According to r²SCAN+rVV10 shifted to the HSE06 gap, Nb3I7Br (space group Cm) has a calculated E_onset − Eg of 0.10 eV, a coefficient of direct absorption for 589 nm light of 6.0 per μm and a maximum theoretical PV efficiency for a 0.5-micrometer-thick absorber (direct absorption only) of 26.1 %.

At the r²SCAN+rVV10 shifted to the HSE06 gap level, BiIn3S4 (space group Cc) shows a calculated E_onset − Eg of 0.15 eV, a photon energy at which the direct absorption coefficient reaches 10 μm⁻¹ of 2.11 eV, a coefficient of direct absorption for 589 nm light of 9.9 per μm and a maximum theoretical PV efficiency for a 0.5-micrometer-thick absorber (direct absorption only) of 28.2 %.

According to r²SCAN+rVV10 shifted to the HSE06 gap, C14H18Cl4MoN2 (space group C2/m) has a calculated E_onset − Eg of 1.69 eV, a photon energy at which the direct absorption coefficient reaches 10 μm⁻¹ of 3.59 eV, a coefficient of direct absorption for 589 nm light of 0.029 per μm and a maximum theoretical PV efficiency for a 0.5-micrometer-thick absorber (direct absorption only) of 2.1 %.

According to r²SCAN+rVV10 shifted to the HSE06 gap, RbNaTe5 (space group Cm) has a calculated E_onset − Eg of 0.52 eV, a photon energy at which the direct absorption coefficient reaches 10 μm⁻¹ of 1.33 eV, a coefficient of direct absorption for 589 nm light of 47 per μm and a maximum theoretical PV efficiency for a 0.5-micrometer-thick absorber (direct absorption only) of 9.6 %.

At the r²SCAN shifted to the HSE06 gap level, Sr3Ce3NpN8 (space group R-3m) shows a calculated E_onset − Eg of 0.06 eV, a photon energy at which the direct absorption coefficient reaches 10 μm⁻¹ of 3.23 eV, a coefficient of direct absorption for 589 nm light of 0.00 per μm and a maximum theoretical PV efficiency for a 0.5-micrometer-thick absorber (direct absorption only) of 11.9 %.

At the r²SCAN shifted to the HSE06 gap level, LiLa4RhO8 (space group Cmmm) shows a calculated E_onset − Eg of 0.02 eV, a photon energy at which the direct absorption coefficient reaches 10 μm⁻¹ of 2.74 eV, a coefficient of direct absorption for 589 nm light of 0.017 per μm and a maximum theoretical PV efficiency for a 0.5-micrometer-thick absorber (direct absorption only) of 10.2 %.

According to r²SCAN shifted to the HSE06 gap, Ag4HgSi2S7 (space group Cc) has a calculated E_onset − Eg of 0.43 eV, a photon energy at which the direct absorption coefficient reaches 10 μm⁻¹ of 2.94 eV, a coefficient of direct absorption for 589 nm light of 0.00 per μm and a maximum theoretical PV efficiency for a 0.5-micrometer-thick absorber (direct absorption only) of 11.4 %.

At the r²SCAN+rVV10 shifted to the HSE06 gap level, HgScBr3 (space group R-3) shows a calculated E_onset − Eg of 0.64 eV, a photon energy at which the direct absorption coefficient reaches 10 μm⁻¹ of 4.12 eV, a coefficient of direct absorption for 589 nm light of 0.00 per μm and a maximum theoretical PV efficiency for a 0.5-micrometer-thick absorber (direct absorption only) of 9.2 %.